Computed values

Within r2SCAN meta-GGA, SrAg3Al3 [P21/m] is found to have a formation energy from the elements of -0.16 eV/atom. KNaMnO2 [#66] (at 300 K) was studied in r2SCAN+U, where its lattice thermal conductivity along the a axis within a single 100 nm grain equals 1.2 W/m-K, its lattice contribution to the thermal conductivity along b within one grain of size 100 nm equals 1.2 W/m-K and its single-grain lattice thermal conductivity κ_l (c axis, 100 nm grain) equals 1.8 W/m-K. LaCrTeO6 [#163] was studied in r2SCAN+U, where its vibrational Helmholtz free energy at 50 K equals 71 meV per atom, its vibrational Helmholtz free energy at 100 K equals 69 meV per atom, its vibrational Helmholtz free energy at 200 K equals 61 meV per atom, its vibrational Helmholtz free energy at 298 K equals 45 meV per atom, its vibrational Helmholtz free energy at 600 K equals -37 meV per atom and its vibrational Helmholtz free energy at 1000 K equals -202 meV per atom. C8H8CuF6N4Sb [P-1] was studied in r2SCAN+rVV10, where its unsigned quadrupole coupling constant (QCC) of Sb equals 12.7 MHz and its highest Sb NQR frequency equals 3.71 MHz. Within r2SCAN meta-GGA, Ba2ZrF8 [Pnma] is found to have a mean energy of the longitudinal polar phonons of 41 meV. Within DFT (PBEsol), ZnBr3 [#5] is found to have a transverse sound velocity v_t of the polycrystalline aggregate of 1.040 km/s and a θ_D from elastic constants of 107.4 K. Within r2SCAN meta-GGA, stannite copper manganese tin selenide (-1% biaxial strain in the (001) plane) is found to have a cell volume per atom of 23.5 Å3/atom. Nb5MoSn2 [P-4m2] was studied in r2SCAN meta-GGA (remark: metallic, and in good metals electrons carry most of the heat), where its B/G equals 3.12, its longitudinal elastic wave velocity (v_l) equals 5.33 km/s, its shear-wave speed c_s equals 2.52 km/s, its average sound velocity equals 2.84 km/s, its θ_D equals 321 K and its theoretical minimum κ_L equals 0.83 W/m-K. InTa4Se8 [#216] was studied in r2SCAN meta-GGA, where its total spin moment (SOC included) equals 0.00 μB per formula unit. Within r2SCAN meta-GGA, Sr2ZnO3 [#15] (at 300 K) is found to have an a-axis lattice thermal conductivity of 1.7 W/m-K, a lattice thermal conductivity along the b axis of 2.2 W/m-K and a lattice part of the thermal conductivity along c of 2.2 W/m-K. Within HSEsol, P2Se5 (diphosphorus pentaselenide) [#14] is found to have a computed min. direct gap of 2.06 eV. Ce2Pd21Si6 [#225] was studied in r2SCAN meta-GGA, where its volume magnetization μ_0M equals 0.043 T and its spin polarization ratio at the Fermi level equals 23 %. Within r2SCAN meta-GGA, ZrPd9Ga2 [#123] is found to have a zz component of the Zr electric-field-gradient tensor in its principal axis system of -0.10 ×10²¹ V/m², a η of the EFG at Zr of 0.00, an unsigned quadrupole coupling constant (QCC) of Zr of 0.411 MHz, a highest Zr NQR frequency of 0.123 MHz, a zz component of the Ga electric-field-gradient tensor in its principal axis system of 0.13 ×10²¹ V/m² and a η of the EFG at Ga of 0.00. K2Ag4S3 [C2/m] was studied in r2SCAN meta-GGA, where its bandgap pressure coefficient α_P equals 1.0 meV/GPa, its computed band gap volume deformation potential equals -0.04 eV, its computed dE_g^dir/d ln V equals -0.04 eV and its bulk modulus of elasticity equals 37.6 GPa. P63/mmc Lu(10-11) on I-42d CuAlSe2(101) was studied in r2SCAN+rVV10 (remark: this method failed a lab check: work of separation), where its W_sep equals 2.33 J m⁻². La8Au2Ga [#12] was studied in r2SCAN meta-GGA, where its Im ε_inter at ħω = 3 eV equals 9.1 and its Im ε_inter at ħω = 5 eV equals 4.7. Pt3S2Se2Te2 [#156] was studied in SCAN (remark: doubtful), where its near-Fermi-level density of states (DOS, window half-width ≈ 0.4 eV) equals 0.240 states/eV per atom. Sr2Cu(PO4)2(310) surface [#12] (terminated by 2 O, with O beneath) was studied in r2SCAN meta-GGA, where its empty surface state depth below E_C equals 0.71 eV and its mean in-plane tensile surface stress equals 1.3 N/m. CaMnO2 [#123] (1 + 1 superlattice) was studied in TASK (remark: not the ground state), where its largest atomic spin magnetic moment equals 4.561 Bohr magnetons. Within r2SCAN meta-GGA, La9Ga4(101) surface [#87] (4.7 Å film) is found to have a vacuum work function of 2.70 eV. Within r2SCAN+rVV10, W2V2STe7 [#156] (+2% biaxial strain in the (0001) plane, other dimensions held) is found to have a near-Fermi-level density of states (DOS, window half-width ≈ 0.4 eV) of 0.235 states/eV per atom, a spin polarization near the Fermi level of 25.72 %, a largest atomic spin magnetic moment of 1.267 Bohr magnetons, a ΔE vs. the undeformed cell of 8.931 meV per atom and a mean in-plane stress (negative in compression) of 2.831 GPa. Mg on In's site in InGaS3 [Cmc21] was studied in r2SCAN+rVV10 with HSE06 band edges (remark: further charges may be stable), where its number of unpaired electrons (q = +3) equals 0.00, its number of unpaired electrons (q = +1) equals 0.00, its number of unpaired electrons (q = 0) equals 1 and its number of unpaired electrons (q = -1) equals 0.00. TlBa2LaCu2O7 [#25] was studied in r2SCAN meta-GGA, where its stiffness coefficient c11 equals 201 GPa, its stiffness coefficient c12 equals 69.5 GPa, its stiffness coefficient c13 equals 92.7 GPa, its stiffness coefficient c22 equals 157 GPa, its stiffness coefficient c23 equals 65.5 GPa and its stiffness coefficient c33 equals 188 GPa. Within r2SCAN meta-GGA, HfTaNi4Si4 [#65] is found to have a formation energy from the elements of -0.64 eV/atom.